Within r2SCAN meta-GGA, intermetallic Zr$_{2}$IrGa$_{3}$ (space group P6$_{3}$/mmc, hexagonal) is found to have an elastic stiffness C11 of 241 GPa, an elastic stiffness C12 of 102 GPa, an elastic stiffness C13 of 105 GPa, an elastic stiffness C33 of 287 GPa and an elastic stiffness C44 of 103 GPa.